DFT results

crystal & symmetry & theory & remark & net spin moment [μB per atom] \\
\hline
I1 O1 Yb1 & P4/nmm & r²SCAN+rVV10 & the magnetic order is undecided & 0.32 \\
Al4 Li1 Ru3 & P4/mmm & DFT-r2SCAN & - & 0.00 \\
Ag1 Bi1 S2 & Fd-3m & DFT-HSE06 & - & 0.00 \\
Ba3 O7 Si2 & C2/m & DFT-HSE06 & - & 0.00 \\
V3RhH & Amm2 & r²SCAN+rVV10 & - & 0.22 \\
PdUO4 & I4/mmm & r²SCAN+rVV10 & - & 0.00 \\
pyrite-type MgF2 & - & DFT-r2SCAN & - & 0.00 \\
LaZrSb & I4/mmm & DFT-r2SCAN & - & 0.00 \\
Al1 Au1 Se4 Zn2 & I-4 & DFT-r2SCAN & - & 0.00 \\
As1 Pd1 S1 & P213 & DFT-r2SCAN & - & 0.00 \\
As1 K1 Mn4 Se3 & Amm2 & r²SCAN+rVV10 & - & 0.00 \\
F1 O3 V2 & Pc & r²SCAN+U & - & 0.50 \\